According to HSE06, the O vacancy in barium zinc pyrophosphate [P1̄] (Wyck. 2i, x/a = 0.07, y/b = 0.89, z/c = 0.3) has a trap level Et − Ev (2+/0) of 3.11 eV, a trap depth Ec − Et (2+/0) of 3.40 eV, a trap level Et − Ev (0/-) of 6.29 eV, a trap depth Ec − Et (0/-) of 0.22 eV, a trap level Et − Ev (-/2-) of 6.30 eV and a trap depth Ec − Et (-/2-) of 0.20 eV.
According to HSE06, CaLa2O4 [Fd-3m] (on the lattice of CaLu2O4) has a computed band gap of 5.01 eV.
According to PBEsol, Au8MnCu3 [C2/m] has a net spin moment of 0.35 μB/atom.
According to r2SCAN, ZnSbAsO6 [P-31c] has a VB1–VB2 splitting of 0.00 eV.
At the r²SCAN+rVV10 level, ZnNiTe [R3m] shows a real part of the dielectric constant at a wavelength of 633 nm of 0.22 and an ε2 at 633 nm of 14.
At the r²SCAN+rVV10 level, Sr2GaAlSe5 [Cmc21] (at 300 K) shows a frequency at 50% cumulative lattice thermal conductivity for 100 nm grains of 53 cm^-1 and a frequency at 90% cumulative lattice thermal conductivity for 100 nm grains of 142 cm^-1.
According to HSE06, Ti2Au3 [C2/m] (remark: doubtful) has a lowest optical-branch frequency at the BZ center (negative for an imaginary mode) of 82.12 cm^-1.
According to TPSS, K₂PtF₄Cl₂ [I4/mmm] (remark: doubtful: it includes the strain energy of another functional's geometry) has a formation enthalpy of -1.80 eV atom⁻¹.
According to r2SCAN, Mg2AuInS4 [I-42m] has an effective mass of holes in the a–b plane of 1.1 m_0 and a hole eff. mass (c direction) of 3.6 m_0.
According to SevenNet-l3i5 (machine-learned potential), a neutral Zn-on-In antisite defect in ZnIn₂ [Fm3̄m] (Zn-rich limit, 24-atom supercell) has a ΔEf of 0.24 eV.
At the r2SCAN level, NbPt₉Zn₂ [P4/mmm] shows a lightness (L*) of 85, a CIELAB a* of -2, a CIELAB yellow-blue coordinate b* of 2 and a chroma in the CIE L*a*b* colour space of 3.
According to r2SCAN, Rb₃BiSb₂O₆ [P3̄m1] has a NN Sb–O separation of 1.94 Å, a NN Bi–O separation of 2.35 Å and a NN Rb–O separation of 2.99 Å.
At the r²SCAN+rVV10 level, In₂SnAs₃ [Imm2] shows a computed band gap of 0.00 eV.
According to HSE06, the (100) surface of FrNa2P [Pmmn] (9.9 Å film) has a surface electron affinity of 2.33 eV.
According to r²SCAN with spin–orbit coupling, hole-type charge carriers in Cu₂B₂SeS₃ [C2] has a maximum S²σ/τ at 300 K of 15 ×10¹⁰ W/(m K² s), a maximum S²σ/τ at 600 K of 39 ×10¹⁰ W/(m K² s) and a maximum S²σ/τ at 900 K of 53 ×10¹⁰ W/(m K² s).
At the r²SCAN+rVV10 level, Te₂Se [C2] shows a computed band gap of 0.54 eV.
At the PBEsol+DMFT level, C40 CrSi2 [P6222] shows a largest long-lived d-shell local moment in the paramagnetic state of 0.000 μ_B and a maximum instantaneous local moment of a d shell of 1.808 μ_B.
According to r2SCAN, SrHfSi₂O₇ [C2] (remark: signs depend on the cell's orientation) has an electrooptic constant r41 of 2.07 pm/V, an electrooptic constant r43 of -1.59 pm/V, an electrooptic constant r32 of -1.33 pm/V, an electrooptic constant r22 of 0.93 pm/V, an electrooptic constant r52 of 0.79 pm/V and an electrooptic constant r63 of 0.61 pm/V.
At the r2SCAN level, Ba₂Mg₆Si₃ [P6̄2m] shows a stiffness matrix element C11 of 83.7 GPa, a stiffness matrix element C12 of 25.5 GPa, a stiffness matrix element C13 of 18.5 GPa, a stiffness matrix element C33 of 95.8 GPa and a stiffness matrix element C44 of 33.1 GPa.
At the r²SCAN+rVV10 level, CsRbSiOSeS [C2/m] shows an average QTAIM charge of Cs of 0.83 e, an average QTAIM charge of Rb of 0.82 e, an average QTAIM charge of Si of 2.91 e, an average QTAIM charge of O of -1.69 e, an average QTAIM charge of Se of -1.39 e and an average QTAIM charge of S of -1.47 e.
At the r2SCAN level, Zr₄TiZn₃ [P4/mmm] shows an average atomic basin volume of zirconium from Bader analysis of 18.5 Å3, an average atomic basin volume of titanium from Bader analysis of 16.9 Å3 and an average atomic basin volume of zinc from Bader analysis of 20.4 Å3.
At the r2SCAN level, the palladium hydride (110) surface [Pbam] shows a surface energy per unit area of 0.91 J m⁻².
At the PBEsol+DMFT level, RhSn [P6₃/mmc] shows a largest long-lived d-shell local moment in the paramagnetic state of 0.000 μ_B, a maximum instantaneous local moment of a d shell of 1.129 μ_B and a m*/m_band of 1.065.
At the PBEsol level, Ga₅N₂P₂As [R3m] shows a lowest optical-branch frequency at the BZ center (negative for an imaginary mode) of 50.07 cm^-1.
At the GW (G₀W₀@r²SCAN) level, CdAl₄Sb₄S [R3m] shows a computed band gap of 1.56 eV.
At the r²SCAN+U level, Mg₆NiO₈ [Fm3̄m] shows a K0 of 155 GPa.
According to r²SCAN+rVV10, Rb2MgIBr3 [Immm] has a distance to the convex hull of 66 meV per atom, a cohesive energy of 3.08 eV atom⁻¹, a ρ of 3.64 g/cm3 and a formation energy per atom including spin-orbit coupling of -1.736 eV atom⁻¹.
According to r²SCAN+rVV10, Fd-3m TiW(110) [bcc (110)] on P21/m ZrSe3(001) (remark: this method failed a lab check: work of separation) has a work of separation of 3.20 J m⁻².
According to r²SCAN with spin–orbit coupling, hole-type charge carriers in CuHg₂GaTe₄ [I4̄2m] (remark: The undoped crystal's own electrons and holes change the coefficient by 10 μV/K or more up to 10¹⁹ per cm³ at 300 K, up to 10¹⁹ at 600 K and up to 10²⁰ at 900 K, and the second set's often at heavier doping and lower temperature too. Those values, of which some even have their sign reversed, hang on the gap, and on giving electrons and holes the same relaxation time. r2SCAN usually makes a gap too narrow) has a maximum S²σ/τ at 300 K of 4.5 ×10¹⁰ W/(m K² s), a maximum S²σ/τ at 600 K of 14 ×10¹⁰ W/(m K² s) and a maximum S²σ/τ at 900 K of 28 ×10¹⁰ W/(m K² s).
At the r2SCAN level, BaCu(CO3)F2 [P63/m] shows a computed minimum vertical gap between the valence and conduction bands of 1.29 eV.
At the BEEF-vdW level, the (010) surface of SrCuMnSe3 [P21/m] (7.8 Å film) shows a net spin moment of 0.67 μB/atom.
According to PBEsol+SOC, TiCoIrAl [Pmmm] (in the TiCoNiAl lattice) has a density of states N(E) averaged over approximately EF ± 0.2 eV of 0.625 states/eV per atom, a largest atomic spin magnetic moment of 0.615 μ_B and a largest magnitude of the atomic orbital moment μL of 0.017 μ_B.